{"formula": "NiHf2S4", "sg": "#8", "case": "p-type transport", "xc": "r2SCAN + spin-orbit coupling", "remark": "The undoped crystal's own electrons and holes change the coefficient by 10 μV/K or more up to 10¹⁸ per cm³ at 300 K, up to 10¹⁹ at 600 K and up to 10²⁰ at 900 K, and the second set's often at heavier doping and lower temperature too. Those values, of which some even have their sign reversed, hang on the gap, and on giving electrons and holes the same relaxation time. r2SCAN usually makes a gap too narrow. HSE06 gives these bands a gap of 0.88 eV", "peak thermoelectric power factor per relaxation time at 300 K for a thermopower magnitude of 100 μV/K or more [×10¹⁰ W/(m K² s)]": 3.0, "peak thermoelectric power factor per relaxation time at 600 K for a thermopower magnitude of 100 μV/K or more [×10¹⁰ W/(m K² s)]": 16}